At the DFT (r2SCAN) level, ZrSnTe₄ (Cmc2₁, no. 36) (element: Sn) shows a ¹¹⁹Sn ΔδIS (max − min over sites) of 0.00 mm/s and a ΔEQ(¹¹⁹Sn) of 1.64 mm/s.